Calculated properties

1. MgSb2O4 (P42/mbc), antisite Sb on the Mg sublattice (Sb_Mg), at the defect's most favorable μ limit: r2SCAN with HSE06 band edges formation energy in the +3 charge state with the Fermi level at the valence band maximum -3.73 eV, formation energy in the +2 charge state with the Fermi level at the valence band maximum -1.65 eV, formation energy in the +1 charge state with the Fermi level at the valence band maximum -0.14 eV, formation energy in the 0 charge state with the Fermi level at the valence band maximum 3.06 eV, formation energy in the -1 charge state with the Fermi level at the valence band maximum 5.57 eV
2. CaBi2HfO6 (R3), Bi monovacancy (V_Bi), Wyckoff position 3a at (0, 0, 0.71), chemical potentials most favourable to the defect: r2SCAN with HSE06 band edges midgap formation energy 0.19 eV
3. CaPdAl (Imma): r²SCAN σ_abs/V for a small spherical nanoparticle in water at λ = 400–700 nm 31 μm²/μm³, σ_abs/V for a small spherical nanoparticle in water at λ = 700–1350 nm 5.0 μm²/μm³
4. Rb3Mn2Cl4F3 (Imm2): HSE calculated band-gap energy 5.53 eV